[r2SCAN+rVV10] rhombohedral Ba3MnS6U (R-3c, no. 167): root mean square atomic displacement (S, ∥ c, 298 K) = 0.091 angstrom, root mean square atomic displacement (S, ⊥ c, 298 K) = 0.099 angstrom